* CaNi9Al10 (P3m1, #156): r2SCAN meta-GGA volume of the conventional unit cell 267.6 Å³, number of formula units Z 1
* Sn4GeSTe4 (R3m, #160): GGA-PBE volume of the conventional unit cell (hexagonal axes, 30 atoms) 917.8 Å³
* InBiO4 (Cmmm, #65): SevenNet-l3i5 (machine-learned potential) volume of the conventional unit cell 167.7 Å³, number of formula units Z 2
* Pb6PoS5 (C2/m, #12): r²SCAN+rVV10 volume of the conventional unit cell 668.6 Å³, number of formula units Z 2